Calculated properties

- Sr2Cr3O8 (P-1), at 300 K: r²SCAN+U median free path (heat carriers) 51 nm, median speed (heat carriers) 3.5 km/s, median lifetime (heat carriers) 13 ps
- TiIr2O6 (P-421m): r2SCAN formation energy -1.70 eV/atom
- (100) cubic perovskite strontium chromite surface, top layer SrO, then CrO2: r2SCAN work function 2.70 eV
- CsDyMo2O8 (P2/c): r2SCAN electron mass (normal to the ab plane) 2.2 m_e, electron mass (along b) 2.3 m_e, electron mass (along a) 21 m_e